tetragonal InSc<sub>2</sub>AlN<sub>4</sub> (space group I-4m2) / rSCAN / unit cell volume: 176.8 Å³ / number of formula units Z: 2